{"formula": "monoclinic K4LiNb5O15", "sg": "No. 6", "xc": "r2SCANh", "unit cell volume [Å³]": 642.0, "number of formula units Z": 2}
{"formula": "orthorhombic Na2ZnBr4", "sg": "No. 31", "xc": "DFT (PBEsol)", "unit cell volume (Z = 2) [Å³]": 418.3}
{"formula": "rhombohedral NiRhF6", "sg": "No. 148", "xc": "DFT (PBE)", "unit-cell volume (hexagonal axes, Z = 3) [Å³]": 301.0}
{"formula": "trigonal Hg6S4SeTe", "sg": "No. 156", "xc": "Stillinger-Weber (force field)", "volume of the conventional unit cell [Å³]": 321.7, "number of formula units Z": 1}